Simulation summary

When AgIn5Se8 (001) covered by CdGeAs2 (100) is calculated with r2SCAN+rVV10, the work of separation (WoS) is 0.63 J m-2, the shortest interatomic distance across the interface is 2.51 Å and the interfacial dipole is 0.13 eV.
When Ba4CdTe5 (space group I4/mmm) is calculated with vdW-DF2, the directionally averaged hole effective mass (harmonic mean) is 0.692 m_e.